Crystal, Space group, Method, Result
Pb3Ge5Se2Te6, Cm, GGA-PBEsol, cell volume V (Z = 2) 884.3 Å³
Mn4Co5Ni, P4/mmm, PET-OMat-S (machine-learned potential), cell volume V 114.7 Å³; number of formula units Z 1; volume per atom 11.47 Å³
YScTa2O8, P2, LDA, cell volume V 139.1 Å³; number of formula units Z 1
MnRu4Si3, Im-3m, GGA-PBE, cell volume V 203.2 Å³; number of formula units Z 2
Ta2W2Ti, C2/m, r2SCAN+SOC, cell volume V 168.0 Å³; number of formula units Z 2
β-silver telluride, -, HSEsol, cell volume V 265.7 Å³; number of formula units Z 4
Hf2As3, P4/nmm, r²SCAN, cell volume V 197.7 Å³; number of atoms in the cell 10; volume per atom 19.77 Å³
strontium metavanadate, C2/m, MACE-MPA-0 (machine-learned potential), cell volume V 316.0 Å³; number of formula units Z 2